Task: estimate the r²SCAN+D3(BJ) result for ZrTi3S8 [R-3m].
Answer: conventional cell volume (hexagonal axes) 740.6 Å³ and number of formula units Z 3

Task: estimate the DFT-r2SCAN result for BaGd2F8 [C2/m].
Answer: conventional cell volume 319.7 Å³, number of atoms in the cell 22 and volume per atom 14.53 Å³

Q: What does DFT-r2SCAN give for Zn2Ga [Cmcm]?
A: The conventional cell volume is 189.2 Å³, the number of atoms in the cell is 12 and the volume per atom is 15.77 Å³.

Q: What does DFT-HSE06 give for Y<sub>3</sub>Ru<sub>2</sub>Au [No. 123]?
A: The conventional cell volume is 123.7 Å³, the number of formula units Z is 1 and the volume per atom is 20.61 Å³.

Task: estimate the DFT-r2SCAN result for Ba2Sr6RhIn [Fm-3m].
Answer: conventional cell volume (40 atoms) 2029 Å³

Q: What does DFT-PBEsol give for Sc<sub>2</sub>PdAg [No. 225]?
A: The conventional cell volume (Z = 4) is 293.4 Å³ and the volume per atom is 18.34 Å³.

Task: estimate the DFT-r2SCAN result for Sn<sub>2</sub>SbTe<sub>2</sub> [No. 71].
Answer: conventional cell volume 636.6 Å³ and number of atoms in the cell 20

Q: What does DFT-PBE give for ordered YTa<sub>0.5</sub>Nb<sub>0.5</sub>O<sub>4</sub> [No. 3]?
A: The conventional cell volume is 150.2 Å³ and the number of atoms in the cell is 12.

Task: estimate the DFT-HSE06 result for PdAuIn<sub>2</sub> [No. 71].
Answer: conventional cell volume 149.4 Å³ and number of formula units Z 2

Q: What does PET-OMat-S (machine-learned potential) give for Sn2GeSi5 [Cm]?
A: The conventional cell volume is 387.7 Å³ and the number of atoms in the cell is 16.

Task: estimate the r²SCAN+U result for Li<sub>3</sub>Ni<sub>2</sub>O<sub>5</sub> [No. 5].
Answer: conventional cell volume 324.4 Å³, number of atoms in the cell 40 and volume per atom 8.110 Å³

Task: estimate the r²SCAN+rVV10 result for He<sub>2</sub>NiO<sub>2</sub> [No. 166].
Answer: conventional cell volume (hexagonal axes, Z = 6) 375.0 Å³

Task: estimate the DFT-PBEsol result for Pd<sub>5</sub>Au<sub>4</sub>Sn [No. 65].
Answer: conventional cell volume 319.0 Å³ and number of formula units Z 2

Q: What does DFT-r2SCAN give for Na<sub>2</sub>AcLuSe<sub>4</sub> [No. 10]?
A: The conventional cell volume is 221.3 Å³ and the number of atoms in the cell is 8.

Q: What does DFT-PBE give for Li2MnV3O8 [P63mc]?
A: The conventional cell volume (28 atoms) is 280.7 Å³.

Q: What does DFT-PBEsol give for V<sub>3</sub>W [No. 63]?
A: The conventional cell volume is 218.9 Å³ and the number of atoms in the cell is 16.

Task: estimate the DFT-PBE result for CaAgScN<sub>2</sub> [No. 160].
Answer: conventional cell volume (hexagonal axes, Z = 3) 232.7 Å³ and volume per atom 15.52 Å³

Q: What does optB86b-vdW give for LiReO<sub>4</sub> (lithium perrhenate) [No. 63]?
A: The conventional cell volume is 319.0 Å³ and the number of formula units Z is 4.

Q: What does DFT-PBE give for YTe (yttrium monotelluride) [No. 194]?
A: The conventional cell volume is 118.7 Å³ and the number of formula units Z is 2.

Task: estimate the WC result for TaNi<sub>2</sub>Si<sub>2</sub> [No. 139].
Answer: conventional cell volume (Z = 2) 127.2 Å³

Q: What does DFT-r2SCAN give for Li<sub>5</sub>Ru<sub>4</sub>Rh<sub>6</sub>Si<sub>5</sub> [No. 139]?
A: The conventional cell volume is 476.0 Å³ and the number of formula units Z is 2.

Q: What does r²SCAN+rVV10+SOC give for Ga2AlB2Sb5 [R3m]?
A: The conventional cell volume (hexagonal axes, Z = 3) is 727.6 Å³ and the volume per atom is 24.25 Å³.

Task: estimate the DFT-PBEsol result for Ti<sub>2</sub>Ta<sub>5</sub> [No. 166].
Answer: conventional cell volume (hexagonal axes) 363.1 Å³, number of formula units Z 3 and volume per atom 17.29 Å³

Q: What does DFT-PBE give for GaAlN<sub>2</sub> [No. 156]?
A: The conventional cell volume is 45.09 Å³ and the number of formula units Z is 1.